Simulation summary

intermetallic MnPt3 [I4/mmm] by DFT-r2SCAN => ratio of the second-greatest to the greatest of the three principal plasma energies 1, share of sunlight that a flat surface absorbs 33 %, transmittance of daylight through a film 10 nm thick 13 %, plasmonic quality −ε1/ε2 at 633 nm 0.14, reflectance at 633 nm 63 %, contrast of the reflectance between polarisations at 633 nm 2 points
Sr4LaIr [I4/m] by DFT-r2SCAN => ratio of the second-greatest to the greatest of the three principal plasma energies 1, share of sunlight that a flat surface absorbs 42 %, transmittance of daylight through a film 10 nm thick 46 %, plasmonic quality −ε1/ε2 at 633 nm 0.35, reflectance at 633 nm 58 %, contrast of the reflectance between polarisations at 633 nm 15 points
distorted rutile molybdenum dioxide by DFT-r2SCAN => ratio of the second-greatest to the greatest of the three principal plasma energies 0.93, share of sunlight that a flat surface absorbs 58 %, transmittance of daylight through a film 200 nm thick 2 %, plasmonic quality −ε1/ε2 at 555 nm 0.00, reflectance at 555 nm 19 %, contrast of the reflectance between polarisations at 555 nm 7 points
indium telluride InTe5 [Cm] by r2SCAN+rVV10 => ratio of the second-greatest to the greatest of the three principal plasma energies 0.84, share of sunlight that a flat surface absorbs 25 %, transmittance of daylight through a film 200 nm thick 0.00 %, plasmonic quality −ε1/ε2 at 555 nm 1.06, reflectance at 555 nm 77 %, contrast of the reflectance between polarisations at 555 nm 6 points